Simulation summary

hexagonal ZrPt₃ (P6₃/mmc) was studied in r2SCAN, where its number of 4d electrons per zirconium atom in filled states equals 2.9, its normalized first moment of the occupied Zr 4d projected density of states about EF equals -3.65 eV, its number of 5d electrons per platinum atom in filled states equals 9.0 and its normalized first moment of the occupied Pt 5d projected density of states about EF equals -3.70 eV.